| Formula | Symmetry | Functional | Result |
|---|---|---|---|
| InRh₂Zn | P4/mmm, no. 123 | r2SCAN | E_above_hull 0.0 meV per atom; cohesive energy E_c 4.19 eV per atom; DOS(E_F) 0.32 per eV per atom; unenhanced Sommerfeld coefficient γ 3.04 mJ/(mol K²); ρ 10.8 g/cc |
| Ga₆Ir₂Rh | P3̄m1, no. 164 | r2SCAN | E_above_hull 87 meV per atom; cohesive energy E_c 4.53 eV per atom; DOS(E_F) 0.44 per eV per atom; unenhanced Sommerfeld coefficient γ 9.27 mJ/(mol K²); ρ 9.93 g/cc; ΔE_f with SOC -0.436 eV per atom |
| Co₇P₄ | P6̄m2, no. 187 | r2SCAN | E_above_hull 69 meV per atom; cohesive energy E_c 4.63 eV per atom; DOS(E_F) 0.37 per eV per atom; unenhanced Sommerfeld coefficient γ 9.6 mJ/(mol K²); ρ 7.46 g/cc |
| Al₁₇W₄ | C2/c, no. 15 | r2SCAN | E_above_hull 8 meV per atom; cohesive energy E_c 4.60 eV per atom; DOS(E_F) 0.23 per eV per atom; unenhanced Sommerfeld coefficient γ 11.6 mJ/(mol K²); ρ 6.22 g/cc; ΔE_f with SOC -0.165 eV per atom |
| PPd₃Sr | P4mm, no. 99 | r2SCAN | E_above_hull 15 meV per atom; cohesive energy E_c 4.34 eV per atom; DOS(E_F) 0.36 per eV per atom; unenhanced Sommerfeld coefficient γ 4.25 mJ/(mol K²); ρ 7.70 g/cc |
| FeGe₂RuSr | I4̄m2, no. 119 | r2SCAN | E_above_hull 53 meV per atom; cohesive energy E_c 4.50 eV per atom; DOS(E_F) 0.38 per eV per atom; unenhanced Sommerfeld coefficient γ 4.50 mJ/(mol K²); ρ 6.91 g/cc |
| Pt4Cu15Au | P4/mmm | r2SCAN | E_above_hull 1 meV per atom; cohesive energy E_c 4.37 eV per atom; DOS(E_F) 0.31 per eV per atom; unenhanced Sommerfeld coefficient γ 14.8 mJ/(mol K²); ρ 12.73 g/cc; ΔE_f with SOC -0.133 eV per atom |
| CuPd₆Pt | P4/mmm, no. 123 | r2SCAN | E_above_hull 17 meV per atom; cohesive energy E_c 4.31 eV per atom; DOS(E_F) 1.22 per eV per atom; unenhanced Sommerfeld coefficient γ 22.96 mJ/(mol K²); ρ 12.76 g/cc; ΔE_f with SOC -0.038 eV per atom |
| CaMgPdGa2 | Imm2 | r2SCAN | E_above_hull 81 meV per atom; cohesive energy E_c 3.28 eV per atom; DOS(E_F) 0.54 per eV per atom; unenhanced Sommerfeld coefficient γ 6.40 mJ/(mol K²); ρ 5.10 g/cc |
| RuPt2Sn4 | R-3m | r2SCAN | E_above_hull 86 meV per atom; cohesive energy E_c 4.72 eV per atom; DOS(E_F) 0.42 per eV per atom; unenhanced Sommerfeld coefficient γ 7.00 mJ/(mol K²); ρ 10.96 g/cc; ΔE_f with SOC -0.311 eV per atom |
| C₃Ti₄Zn | P6₃/mmc, no. 194 | r2SCAN | E_above_hull 28 meV per atom; cohesive energy E_c 6.21 eV per atom; DOS(E_F) 0.25 per eV per atom; unenhanced Sommerfeld coefficient γ 4.72 mJ/(mol K²); ρ 5.08 g/cc |
| Sc8GeAs3Te4 | R-3m | r2SCAN | E_above_hull 24 meV per atom; cohesive energy E_c 4.80 eV per atom; DOS(E_F) 0.42 per eV per atom; unenhanced Sommerfeld coefficient γ 15.8 mJ/(mol K²); ρ 5.26 g/cc; ΔE_f with SOC -1.433 eV per atom |
| Al₉Rh₃Sc₂ | C2/c, no. 15 | r2SCAN | E_above_hull 0.0 meV per atom; cohesive energy E_c 4.91 eV per atom; DOS(E_F) 0.34 per eV per atom; unenhanced Sommerfeld coefficient γ 11.2 mJ/(mol K²); ρ 4.82 g/cc |
| CoGa₁₀La₃ | Pmmm, no. 47 | r2SCAN | E_above_hull 2 meV per atom; cohesive energy E_c 3.82 eV per atom; DOS(E_F) 0.33 per eV per atom; unenhanced Sommerfeld coefficient γ 11.1 mJ/(mol K²); ρ 6.83 g/cc |
| AgGe₃La₂Zn₄ | P4̄m2, no. 115 | r2SCAN | E_above_hull 26 meV per atom; cohesive energy E_c 3.34 eV per atom; DOS(E_F) 0.20 per eV per atom; unenhanced Sommerfeld coefficient γ 4.7 mJ/(mol K²); ρ 7.27 g/cc |
| ordered Zr₀.₈Ti₀.₂Zn | P4/mmm, no. 123 | r2SCAN | E_above_hull 11 meV per atom; cohesive energy E_c 3.78 eV per atom; DOS(E_F) 0.19 per eV per atom; unenhanced Sommerfeld coefficient γ 0.90 mJ/(mol K²); ρ 6.93 g/cc |